Calculated properties

Crystal  Space group  Functional  Remark  Magnetic moment [μB/formula unit]
TaVPd2  P4mm, No. 99  GGA-PBEsol  -  0.12
Re2Si  I4/mmm, No. 139  r²SCAN  -  0.00
PuRhB4  Cmmm  r²SCAN  -  0.00
CuOsF6  R-3, No. 148  r²SCAN  -  3.00
TiCoAuZn  P4/nmm, No. 129  r²SCAN  -  1.29
MgB2C2  P-3m1, No. 164  HSE  -  0.00
Sr4PdO6  R-3c  r²SCAN  -  0.00
CaMgCu  Pnma, No. 62  GGA-PBE  -  0.00
Lu5C2Cl9  P-1, No. 2  r²SCAN  -  0.00
Nb4Ge2C  Fd-3m, No. 227  r²SCAN  -  0.00
Cu2Te2Se  P-1, No. 2  r²SCAN  -  0.00
Mg3Ni2F12  R3, No. 146  r²SCAN+U  the magnetic order is undecided  2.00
Li2MgMn3O8  R-3m  GGA-PBE  other calculations of this phase find no net moment  9.00
Sr2ZnTaO6  P21/c  r²SCAN  -  1.0
Ca2LaHf6N9  P-31m, No. 162  r²SCAN  -  0.00
BaMgPb  P4/nmm, No. 129  r²SCAN+rVV10  -  0.00
Fe(TeO3)F  P21/c, No. 14  r²SCAN+U  -  0.00
Pb2FeBiO6  Fm-3m  r²SCAN  another spin order may be lower  4.94
BaPd2Al5  P4mm, No. 99  r²SCAN  -  0.00
Zr2BeN  Cmcm, No. 63  r²SCAN  -  0.00
FePt2Zn  P4/mmm, No. 123  WC  -  3.53
TiVAl  I4mm, No. 107  r²SCAN  another spin order may be lower  1.81
Ba5PtTlGa  Fmmm, No. 69  GGA-PBE  -  0.00
Sc3Ge2  I4/mcm, No. 140  r²SCAN  the magnetic order is undecided  0.94